Calculated properties

r2SCAN+rVV10 and r2SCAN predicts that cubic Cl6 Pb1 Rb2 (space group Fm$\bar{3}$m, No. 225) has an electron Fröhlich parameter α$_{e}$ of 3.03, a binding energy of the electron polaron of 53 meV, a polaron mass for electrons of 0.74 m_0, a valence-band Fröhlich constant of 6.92 and a mean energy of the longitudinal polar phonons of 17 meV.
r2SCAN gives triclinic Ca2 N3 W1 (space group P$\bar{1}$, No. 2) an electron Fröhlich parameter α$_{e}$ of 1.62, a binding energy of the electron polaron of 75 meV, a polaron mass for electrons of 1.2 m_0, a valence-band Fröhlich constant of 2.71, a binding energy of the hole polaron of 130 meV and a polaron effective mass m$_{p}$* (holes) of 4.4 m_0.
r2SCAN predicts that cubic Ba2 H6 Ru1 (space group Fm$\bar{3}$m, No. 225) has an electron Fröhlich parameter α$_{e}$ of 3.80, a binding energy of the electron polaron of 137 meV, a valence-band Fröhlich constant of 7.33 and a mean energy of the longitudinal polar phonons of 34 meV.
r2SCAN predicts that monoclinic Cl1 O3 Rb1 U1 (space group P2$_{1}$/m, No. 11) has an electron Fröhlich parameter α$_{e}$ of 29.1, a valence-band Fröhlich constant of 9.92 and a mean energy of the longitudinal polar phonons of 37 meV.
r2SCAN predicts that tetragonal Ca1 O4 W1 (space group I4$_{1}$/amd, No. 141) has an electron Fröhlich parameter α$_{e}$ of 3.41, a binding energy of the electron polaron of 191 meV, a polaron mass for electrons of 2.5 m_0, a valence-band Fröhlich constant of 8.56 and a mean energy of the longitudinal polar phonons of 53 meV.
r2SCAN+rVV10 and r2SCAN predicts that La3AlSe6 (space group Cmc21) has an electron Fröhlich parameter α$_{e}$ of 2.07, a binding energy of the electron polaron of 56 meV, a polaron mass for electrons of 1.7 m_0, a valence-band Fröhlich constant of 2.36, a binding energy of the hole polaron of 63 meV and a polaron effective mass m$_{p}$* (holes) of 2.3 m_0.
r2SCAN predicts that hexagonal B10 H10 Li2 (space group P6$_{4}$22, No. 181) has an electron Fröhlich parameter α$_{e}$ of 3.56, a binding energy of the electron polaron of 156 meV and a mean energy of the longitudinal polar phonons of 42 meV.
r2SCAN gives orthorhombic As1 La1 S3 (space group Pna2$_{1}$, No. 33) an electron Fröhlich parameter α$_{e}$ of 2.28, a binding energy of the electron polaron of 73 meV, a polaron mass for electrons of 3.3 m_0, a valence-band Fröhlich constant of 1.08, a binding energy of the hole polaron of 34 meV and a polaron effective mass m$_{p}$* (holes) of 0.57 m_0.
r2SCAN predicts that MgBeO2 (space group Pna21) has an electron Fröhlich parameter α$_{e}$ of 1.60, a binding energy of the electron polaron of 167 meV, a polaron mass for electrons of 0.59 m_0, a valence-band Fröhlich constant of 3.32, a binding energy of the hole polaron of 359 meV and a mean energy of the longitudinal polar phonons of 102 meV.
r2SCAN+rVV10 and r2SCAN gives BaSrAs2 (space group P-62m) an electron Fröhlich parameter α$_{e}$ of 0.767, a binding energy of the electron polaron of 16 meV, a polaron mass for electrons of 0.25 m_0, a valence-band Fröhlich constant of 1.22, a binding energy of the hole polaron of 25 meV and a polaron effective mass m$_{p}$* (holes) of 0.94 m_0.
r2SCAN predicts that monoclinic SiP2O7 (space group P21/c) has an electron Fröhlich parameter α$_{e}$ of 1.80, a binding energy of the electron polaron of 201 meV, a polaron mass for electrons of 0.75 m_0 and a mean energy of the longitudinal polar phonons of 108 meV.
r2SCAN gives monoclinic La2 O12 W3 (space group C2/c, No. 15) an electron Fröhlich parameter α$_{e}$ of 4.29, a binding energy of the electron polaron of 250 meV, a polaron mass for electrons of 6.1 m_0 and a mean energy of the longitudinal polar phonons of 55 meV.